According to r2SCAN+U, ScCrNbO$_6$ (space group P-31c) has a scandium 3d occupation number per atom of 1.1, a DOS-weighted average of E − E$_{VBM}$ over occupied Sc 3d states of -3.42 eV, a chromium 3d occupation number per atom of 3.9, a DOS-weighted average of E − E$_{VBM}$ over occupied Cr 3d states of -3.16 eV, a niobium 4d occupation number per atom of 2.5 and a DOS-weighted average of E − E$_{VBM}$ over occupied Nb 4d states of -4.38 eV.

According to r2SCAN+rVV10, NaSCN·2H$_2$O (space group P-1) has a hydrogen 1s occupation number per atom of 0.4, a DOS-weighted average of E − E$_{VBM}$ over occupied H 1s states of -7.15 eV, a sulfur 3p occupation number per atom of 4.3 and a DOS-weighted average of E − E$_{VBM}$ over occupied S 3p states of -1.76 eV.

According to r2SCAN+rVV10, Bi$_2$SnSe$_4$ (space group Cmcm) has a selenium 4p occupation number per atom of 4.6 and a DOS-weighted average of E − E$_{VBM}$ over occupied Se 4p states of -2.32 eV.

According to r2SCAN+U, LaMn$_2$AmO$_6$ (space group Pmc2$_1$) has a lanthanum 5d occupation number per atom of 1.2, a DOS-weighted average of E − E$_{VBM}$ over occupied La 5d states of -4.18 eV, a lanthanum 4f occupation number per atom of 0.2, a DOS-weighted average of E − E$_{VBM}$ over occupied La 4f states of -3.18 eV, a manganese 3d occupation number per atom of 4.9 and a DOS-weighted average of E − E$_{VBM}$ over occupied Mn 3d states of -4.21 eV.

At the DFT-r2SCAN level, Sr(AsF$_3$)(AsF$_6$)$_2$ (space group P2$_1$2$_1$2$_1$) shows an arsenic 4s occupation number per atom of 0.9, a DOS-weighted average of E − E$_{VBM}$ over occupied As 4s states of -7.09 eV, an arsenic 4p occupation number per atom of 1.0, a DOS-weighted average of E − E$_{VBM}$ over occupied As 4p states of -4.29 eV, a fluorine 2p occupation number per atom of 5.6 and a DOS-weighted average of E − E$_{VBM}$ over occupied F 2p states of -2.26 eV.

At the DFT-r2SCAN level, YScGa (space group Pnma) shows an yttrium 4d occupation number per atom of 2.0, an occupied Y 4d band center relative to the Fermi level of -1.29 eV, a scandium 3d occupation number per atom of 1.7, an occupied Sc 3d band center relative to the Fermi level of -1.11 eV, a gallium 4s occupation number per atom of 1.2 and an occupied Ga 4s band center relative to the Fermi level of -6.12 eV.

According to DFT-r2SCAN, BaPdInGe$_2$ (space group I4mm) has an indium 5p occupation number per atom of 2.2, an occupied In 5p band center relative to the Fermi level of -3.16 eV, a germanium 4s occupation number per atom of 1.6, an occupied Ge 4s band center relative to the Fermi level of -8.13 eV, a germanium 4p occupation number per atom of 2.9 and an occupied Ge 4p band center relative to the Fermi level of -2.66 eV.

According to r2SCAN+U, FeTaMoO6 (space group P42nm) has an iron 3d occupation number per atom of 6.1, a DOS-weighted average of E − E$_{VBM}$ over occupied Fe 3d states of -3.25 eV, a tantalum 5d occupation number per atom of 2.3, a DOS-weighted average of E − E$_{VBM}$ over occupied Ta 5d states of -5.45 eV, a molybdenum 4d occupation number per atom of 3.5 and a DOS-weighted average of E − E$_{VBM}$ over occupied Mo 4d states of -5.01 eV.

At the DFT-r2SCAN level, Mg$_4$BiSbN (space group Cmcm) shows a bismuth 6s occupation number per atom of 1.9, an occupied Bi 6s band center relative to the Fermi level of -10.69 eV, a bismuth 6p occupation number per atom of 4.6, an occupied Bi 6p band center relative to the Fermi level of -2.01 eV, an antimony 5s occupation number per atom of 1.8 and an occupied Sb 5s band center relative to the Fermi level of -9.01 eV.

At the DFT-r2SCAN level, Mg$_2$Ni$_7$ (space group C2/m) shows a nickel 3d occupation number per atom of 8.9 and an occupied Ni 3d band center relative to the Fermi level of -1.99 eV.

At the r2SCAN+rVV10 level, Mg$_2$CdTeSe$_2$ (space group Cmc2$_1$) shows a cadmium 4d occupation number per atom of 10, a DOS-weighted average of E − E$_{VBM}$ over occupied Cd 4d states of -7.63 eV, a tellurium 5s occupation number per atom of 1.9, a DOS-weighted average of E − E$_{VBM}$ over occupied Te 5s states of -10.03 eV, a tellurium 5p occupation number per atom of 5.2 and a DOS-weighted average of E − E$_{VBM}$ over occupied Te 5p states of -1.23 eV.

At the DFT-r2SCAN level, Ca$_3$Al$_2$Si$_4$ (space group C2/m) shows an aluminum 3p occupation number per atom of 2.2, an occupied Al 3p band center relative to the Fermi level of -4.56 eV, a silicon 3p occupation number per atom of 3.5 and an occupied Si 3p band center relative to the Fermi level of -2.89 eV.

According to DFT-r2SCAN, BaPt3Ge3 (space group Pm-3n) has a barium 5p occupation number per atom of 6.0, an occupied Ba 5p band center relative to the Fermi level of -13.92 eV, a platinum 5d occupation number per atom of 9.0, an occupied Pt 5d band center relative to the Fermi level of -3.80 eV, a germanium 4s occupation number per atom of 1.6 and an occupied Ge 4s band center relative to the Fermi level of -9.09 eV.

At the DFT-r2SCAN level, NiAuSb2 (space group P-3m1) shows an antimony 5p occupation number per atom of 3.4 and an occupied Sb 5p band center relative to the Fermi level of -3.83 eV.

At the r2SCAN+rVV10 level, C$_{32}$H$_{20}$Co$_2$N$_2$O$_8$ (space group C2/m) shows a carbon 2p occupation number per atom of 2.6, a DOS-weighted average of E − E$_{VBM}$ over occupied C 2p states of -5.83 eV, an oxygen 2p occupation number per atom of 4.6 and a DOS-weighted average of E − E$_{VBM}$ over occupied O 2p states of -5.14 eV.

At the DFT-r2SCAN level, Cu2CdSiSe3S (space group Cm) shows a copper 3d occupation number per atom of 9.8, a DOS-weighted average of E − E$_{VBM}$ over occupied Cu 3d states of -1.71 eV, a cadmium 4d occupation number per atom of 10, a DOS-weighted average of E − E$_{VBM}$ over occupied Cd 4d states of -9.01 eV, a silicon 3p occupation number per atom of 2.2 and a selenium 4p occupation number per atom of 4.8.

At the r2SCAN+rVV10 level, In$_3$GaBr$_6$ (space group Cmc2$_1$) shows an indium 5s occupation number per atom of 1.9, a DOS-weighted average of E − E$_{VBM}$ over occupied In 5s states of -2.39 eV, an indium 5p occupation number per atom of 0.9, a gallium 4s occupation number per atom of 1.0, a DOS-weighted average of E − E$_{VBM}$ over occupied Ga 4s states of -8.33 eV and a gallium 4p occupation number per atom of 1.6.

At the DFT-r2SCAN level, Ru$_2$TaSn (space group I4/mmm) shows a ruthenium 4d occupation number per atom of 7.5, an occupied Ru 4d band center relative to the Fermi level of -3.31 eV, a tantalum 5d occupation number per atom of 3.7, an occupied Ta 5d band center relative to the Fermi level of -3.88 eV, a tin 5s occupation number per atom of 1.2 and an occupied Sn 5s band center relative to the Fermi level of -9.64 eV.

At the r2SCAN+U level, Mn2AmCmO6 (space group Pmn21) shows a manganese 3d occupation number per atom of 4.9, an occupied Mn 3d band center relative to the Fermi level of -4.51 eV, an americium 6d occupation number per atom of 1.2, an occupied Am 6d band center relative to the Fermi level of -4.72 eV, an americium 5f occupation number per atom of 6.2 and an occupied Am 5f band center relative to the Fermi level of -0.76 eV.

At the r2SCAN+U level, NiV$_2$O$_6$ (space group Amm2) shows a nickel 3d occupation number per atom of 8.1, a DOS-weighted average of E − E$_{VBM}$ over occupied Ni 3d states of -2.55 eV, a vanadium 3d occupation number per atom of 2.9, a DOS-weighted average of E − E$_{VBM}$ over occupied V 3d states of -3.51 eV, an oxygen 2p occupation number per atom of 4.8 and a DOS-weighted average of E − E$_{VBM}$ over occupied O 2p states of -2.59 eV.

At the r2SCAN+rVV10 level, Nb$_2$RhTe$_6$ (space group C2/m) shows a rhodium 4d occupation number per atom of 8.4, an occupied Rh 4d band center relative to the Fermi level of -2.61 eV, a niobium 4d occupation number per atom of 4.3, an occupied Nb 4d band center relative to the Fermi level of -2.15 eV, a tellurium 5s occupation number per atom of 1.8 and an occupied Te 5s band center relative to the Fermi level of -11.25 eV.

At the DFT-r2SCAN level, CuCo$_5$Te$_8$ (space group F-43m) shows a copper 3d occupation number per atom of 9.8, an occupied Cu 3d band center relative to the Fermi level of -2.96 eV, a cobalt 3d occupation number per atom of 7.9, an occupied Co 3d band center relative to the Fermi level of -1.87 eV, a tellurium 5s occupation number per atom of 1.8 and an occupied Te 5s band center relative to the Fermi level of -11.77 eV.

According to DFT-r2SCAN, In2SiO5 (space group Pnnm) has an indium 5s occupation number per atom of 0.5, a DOS-weighted average of E − E$_{VBM}$ over occupied In 5s states of -5.01 eV, an indium 5p occupation number per atom of 0.7, a DOS-weighted average of E − E$_{VBM}$ over occupied In 5p states of -3.30 eV, a silicon 3p occupation number per atom of 0.9 and a DOS-weighted average of E − E$_{VBM}$ over occupied Si 3p states of -4.06 eV.

According to DFT-r2SCAN, Fr$_2$GeB$_4$O$_9$ (space group C2) has an oxygen 2p occupation number per atom of 5.0 and a DOS-weighted average of E − E$_{VBM}$ over occupied O 2p states of -3.05 eV.